Simulation summary

We ran PBEsol on ordered Na$_{1.75}$Li$_{0.25}$Te in P$\bar{4}$3m, no. 215 and found that its hole mass (harmonic mean over directions) is 0.612 m_e, its shear modulus (Hill average) is 11.36 GPa, its Young's modulus (Hill average) is 28.86 GPa, its highest zone-centre vibration of the computed cell is 235.3 cm⁻¹, its energy of mixing from Li2Te and Na2Te in the Fm-3m structure is 15.52 meV/atom and its Poisson's ratio (Hill average) is 0.271.
We ran PBEsol on Al$_4$NP$_3$ in P$\bar{4}$m2, no. 115 and found that its hole mass (harmonic mean over directions) is 0.365 m_e, its shear modulus (Hill average) is 51.78 GPa, its Young's modulus (Hill average) is 132.9 GPa, its elastic constant C11 is 187.8 GPa and its elastic constant C12 is 55.07 GPa.
We ran r2SCAN on NaIn$_2$Cl$_3$ in Immm, no. 71 and found that its hole mass (harmonic mean over directions) is 0.634 m_e.
When GdGa$_3$O$_6$ in R3, no. 146 is calculated with r2SCAN (remark: doubtful), the hole mass (harmonic mean over directions) is 2.972 m_e.
We ran PBEsol on InAl$_2$NP$_2$ in I$\bar{4}$m2, no. 119 and found that its hole mass (harmonic mean over directions) is 0.181 m_e, its shear modulus (Hill average) is 44.04 GPa, its Young's modulus (Hill average) is 114.9 GPa, its elastic constant C11 is 177.1 GPa and its elastic constant C12 is 68.28 GPa.
When C$_3$BrN in P2$_1$/m, no. 11 (at p = 3 GPa) is calculated with HLE16 (remark: doubtful), the hole mass (harmonic mean over directions) is 1.692 m_e.
When KNaRb$_2$Se$_2$ in P4mm, no. 99 is calculated with r2SCAN (remark: doubtful), the hole mass (harmonic mean over directions) is 1.784 m_e.
We ran GLLB-SC on SrCa$_2$Sb$_2$ in P$\bar{3}$m1, no. 164 and found that its hole mass (harmonic mean over directions) is 0.497 m_e.
We ran HISS on a 2D form of CrTe$_2$I in C2/m, no. 12 (layer count 1) and found that its hole mass (harmonic mean over directions) is 0.352 m_e and its largest spin moment on one atom is 3.514 μB.
We ran PBEsol+D3 on Cu$_2$C$_4$N$_2$H$_4$IBr in P1, no. 1 (remark: doubtful) and found that its hole mass (harmonic mean over directions) is 0.956 m_e.
We ran PBEsol on Ca3AlO4F in I4/mcm and found that its hole mass (harmonic mean over directions) is 1.785 m_e, its shear modulus (Hill average) is 68.86 GPa, its Young's modulus (Hill average) is 171.3 GPa, its elastic constant C11 is 182.3 GPa and its elastic constant C12 is 64.16 GPa.
We ran rVV10 on C12H14N4O6Zn in P-1 (at 0.5 GPa) (remark: doubtful) and found that its hole mass (harmonic mean over directions) is 2.920 m_e.